## monoclinic FN3Ta2 (space group C2/m)
DFT-r2SCAN results
unit cell volume: 328.6 Å³
number of formula units Z: 4

## monoclinic B2CdO5Zn (space group Pc)
DFT-r2SCAN results
unit cell volume: 188.6 Å³
number of atoms in the cell: 18

## tetragonal Al8CoGa4La2Pt (space group I4/mmm)
r2SCAN+rVV10 results
conventional cell volume: 583.9 Å³
number of atoms in the cell: 32

## tetragonal Pb3S4Sn (space group P4mm)
rev-vdW-DF2 results
unit cell volume (Z = 1): 205.2 Å³

## orthorhombic Au4Si2Sm (space group Cmmm)
DFT-r2SCAN results
unit-cell volume: 258.4 Å³
number of atoms in the cell: 14
volume per atom: 18.46 Å³

## orthorhombic La4Ni3O10 (space group Cmce)
revPBE+D3 results
volume of the unit cell (68 atoms): 824.2 Å³

## L21 GeMnRu2
r2SCAN+D4 results
unit cell volume: 211.5 Å³
number of formula units Z: 4

## PbBiS2F (space group P4/nmm)
r2SCAN+rVV10 results
unit cell volume: 224.7 Å³
number of atoms in the cell: 10

## Cd5S4Te (space group I-4)
DFT-r2SCAN results
unit cell volume: 543.3 Å³
number of atoms in the cell: 20

## monoclinic AlAsGa2Te3 (space group Cm)
MACE-MPA-0 (machine-learned potential) results
volume of the unit cell (Z = 2): 416.4 Å³

## rhombohedral ordered Ge0.75Si0.25 (space group R-3m)
DFT-PBE results
unit-cell volume (hexagonal axes, 24 atoms): 549.3 Å³

## rhombohedral FeLa2MnO6 (space group R-3)
DFT-PBEsol results
cell volume V (hexagonal axes): 342.7 Å³
number of atoms in the cell: 30

## NaLiV4O10 (space group Pm)
PBE+U results
unit cell volume (16 atoms): 209.1 Å³

## hexagonal PbTe (space group P6_3/mmc)
DFT-PBEsol results
cell volume V: 135.9 Å³
number of atoms in the cell: 4

## cubic CaKNaSn (space group F-43m)
DFT-r2SCAN results
volume of the unit cell: 489.9 Å³
number of atoms in the cell: 16
volume per atom: 30.62 Å³

## L12 Ga3Sc
DFT-r2SCAN results
unit-cell volume: 67.69 Å³
number of formula units Z: 1

## Li2Sn2O5 (space group Ccc2)
MACE-MPA-0 (machine-learned potential) results
unit cell volume (Z = 4): 565.5 Å³

## monoclinic CuOSi (space group C2)
DFT-r2SCAN results
conventional cell volume: 2154 Å³
number of atoms in the cell: 150

## CsPbCO3F (space group P-6m2)
DFT-r2SCAN results
volume of the unit cell (Z = 1): 126.6 Å³
volume per atom: 18.09 Å³

## La4AsTe7 (space group P-4m2)
DFT-HSE06 results
conventional cell volume (12 atoms): 369.9 Å³

## tetragonal AsLa2O2SbZn2 (space group P4mm)
DFT-HSE06 results
cell volume: 162.4 Å³
number of atoms in the cell: 8

## trigonal CIn2N2O2 (space group P-3m1)
DFT-PBEsol results
volume of the unit cell: 87.39 Å³
number of atoms in the cell: 7

## orthorhombic La4Ni3Pt (space group Pmm2)
DFT-r2SCAN results
unit cell volume: 187.4 Å³
number of formula units Z: 1
volume per atom: 23.43 Å³

## orthorhombic CuSiW (space group Cmcm)
DFT-r2SCAN results
volume of the unit cell (24 atoms): 301.2 Å³